Calculated properties

[r²SCAN+rVV10] Si (110) [Fd3̄m] with a RhSi (110) [P2₁3] overlayer: minimum atom–atom distance between film and substrate = 2.26 Å, dipole potential step across the interface = 0.03 eV
[HSE06] C3 Mg2 (space group C2/m), biaxially strained by +1.5% in the (100) plane: lowest optical phonon frequency at Γ (imaginary shown as negative) = 220.8 cm-1
[r²SCAN+rVV10] Br1 Cl4 Li1 Sn2 (space group C2/m): formation energy = -1.34 eV/atom
[r²SCAN] Ag1 In1 Sn1 (space group P1): ħω_p (intraband, unscreened) = 5.69 eV, minimum Drude plasma frequency over polarization directions = 4.77 eV, energy of the lowest plasmon mode = 12.02 eV, −ε_1/ε_2 at 633 nm = 0.84, solar absorptivity of the opaque material = 24 %, visible light transmittance of a 10 nm film = 15 %
[r²SCAN] Ga1 Pd2 Y2 (space group Immm): principal EFG component V_zz at the Ga site = -4.21 ×10²¹ V/m², asymmetry parameter of the electric field gradient at Ga = 0.86, abs(C_Q) for Ga = 17.4 MHz, maximum gallium nuclear quadrupole resonance (NQR) frequency = 9.73 MHz
[r²SCAN+rVV10 with HSE06 band edges] Cd1 Hg3 S4 (space group I4̄2m), Hg vacancy defect (v_Hg), crystallographic site 4d, (x, y, z) = (0, 0.5, 0.25) (remark: further charges may be stable): (+2/+4) CTL above the VBM = 0.20 eV, (+2/+4) CTL below the CBM = 0.62 eV, (0/+2) CTL above the VBM = 0.39 eV, (0/+2) CTL below the CBM = 0.43 eV, (−2/0) CTL above the VBM = 0.61 eV, (−2/0) CTL below the CBM = 0.21 eV
[r²SCAN+U] KMgUBr6 (space group P-31c): abs(C_Q) for Mg = 0.592 MHz, maximum magnesium nuclear quadrupole resonance (NQR) frequency = 0.178 MHz, principal EFG component V_zz at the Br site = -10.2 ×10²¹ V/m², asymmetry parameter of the electric field gradient at Br = 0.44, abs(C_Q) for Br = 76.4 MHz, maximum bromine nuclear quadrupole resonance (NQR) frequency = 39.4 MHz
[r²SCAN + SOC] Ca2 P2 Zn1 (space group Cmc2₁): S_a (undoped, 600 K) = -456 uV/K, S_a (undoped, 900 K) = -370 uV/K, Seebeck tensor component S_bb at 600 K without doping = 270 uV/K, Seebeck tensor component S_bb at 900 K without doping = 229 uV/K, S_c (undoped, 900 K) = -87 uV/K
[r²SCAN] Ca1 Sc2 Zn9 (space group R3̄m): bulk modulus B_0 = 82 GPa
[r²SCAN] C18H8N4S2 (space group C2/m), at 1 GPa: calculated direct gap E_g,dir = 0.768 eV
[r²SCAN+rVV10 shifted to the HSE06 gap] Cs2 I4 Ra1 (space group C2/m): E_onset (direct absorption, α = 1/μm) = 4.73 eV, calculated offset of the absorption onset above the band gap = 0.36 eV, E_onset (direct absorption, α = 10/μm) = 5.28 eV, direct absorption coefficient at 589 nm = 0.00 per μm, ideal PCE at 0.5 μm absorber thickness (direct transitions only) = 0.0 %
[r²SCAN] Ca1 Cd4 La3 Si4 (space group C2/m): formation energy = -0.51 eV/atom